Q: What does DFT-r2SCAN give for FeGa [Pnma]?
A: The energy of formation is -0.03 eV/atom.